First-principles data

| Compound | Space group | Theory | Mean plasma frequency [eV] |
|---|---|---|---|
| orthorhombic TbCrC₂ | Pnma | r²SCAN, from the Fermi surface | 2.45 |
| β-NbPt₃ | - | r²SCAN, from the Fermi surface | 2.77 |